First-principles data

tetragonal ZrGeSb (No. 129), +2% strain along [001], no Poisson relaxation / DFT (r2SCAN) / computed bandgap energy 0.00 eV
trigonal Y₂SiI₂ (No. 164) / r2SCAN+rVV10 / computed bandgap energy 0.21 eV
CdBe3Te4 (P-43m) / hybrid DFT (HSE06) / computed bandgap energy 2.65 eV
rhombohedral BaPb(BO₃)₂ (No. 148) / hybrid DFT (HSE06) / computed bandgap energy 3.55 eV